r²SCAN gives orthorhombic Ni$_3$Sb a unit-cell volume (Z = 2) of 100.2 Å³. PBEsol gives GaNi$_2$Ge$_2$ (Pmmn) a unit-cell volume (Z = 2) of 138.6 Å³. PBEsol predicts that Bi$_2$Pd (Cmce) has a unit cell volume of 300.2 Å³, a number of formula units Z of 4 and a volume per atom of 25.02 Å³. r²SCAN predicts that Mg2Co3P (P63/mmc) has a unit cell volume of 155.4 Å³ and a number of formula units Z of 2. r²SCAN+rVV10 predicts that Ba1 F6 Sn1 (R3̄, no. 148) has a unit cell volume (hexagonal axes) of 340.8 Å³, a number of formula units Z of 3 and a volume per atom of 14.20 Å³. r²SCAN gives TaScO$_4$ (Pnc2) a conventional cell volume of 139.8 Å³ and a number of formula units Z of 2. PBEsol predicts that Ag$_8$TaZr (Cmmm) has a unit cell volume of 342.4 Å³ and a number of formula units Z of 2. SevenNet-0+D3(BJ) (machine-learned potential) gives Bi$_2$Te$_3$ (R$\bar{3}$m) a cell volume (hexagonal axes) of 502.4 Å³, a number of atoms in the cell of 15 and a volume per atom of 33.49 Å³. PET-MAD-S 1.6+D3(BJ) (machine-learned potential) gives tiemannite (HgSe) a conventional cell volume (8 atoms) of 234.3 Å³. r²SCAN+rVV10 gives Cs$_2$SeCl$_6$ (P4$_2$/m) a unit cell volume of 658.4 Å³ and a number of atoms in the cell of 18. PBEsol gives TaAgRb$_2$S$_4$ (Fddd) a volume of the conventional unit cell of 1841 Å³ and a number of atoms in the cell of 64. r²SCAN predicts that Si$_3$As$_4$ (P$\bar{4}$3m) has a unit-cell volume of 151.6 Å³, a number of formula units Z of 1 and a volume per atom of 21.66 Å³. SevenNet-l3i5 (machine-learned potential) gives CrTiHf$_3$N$_4$ (Cm) a cell volume V (Z = 2) of 213.6 Å³. SOGGA predicts that BeZnSe2 (P-4m2) has a unit cell volume of 77.46 Å³, a number of formula units Z of 1 and a volume per atom of 19.36 Å³. SevenNet-l3i5 (machine-learned potential) gives NiFe$_4$ (I4/m) a unit cell volume of 117.2 Å³ and a number of formula units Z of 2. GFN1-xTB (tight binding) predicts that Ge3C (P-3m1) has a unit cell volume of 153.0 Å³ and a number of atoms in the cell of 8.